First-principles data

| formula | space group | functional | energy above the convex hull [meV/atom] | E_coh per atom [eV per atom] | D(E_F) [per eV per atom] | Sommerfeld parameter γ from the bare DOS at E_F [mJ/(mol K²)] | ρ_calc [g cm⁻³] | DFT+SOC formation energy [eV per atom] |
|---|---|---|---|---|---|---|---|---|
| PtPd₃Ti₂ | Cmmm | r2SCAN | 86 | 5.25 | 0.48 | 6.84 | 11.18 | -0.682 |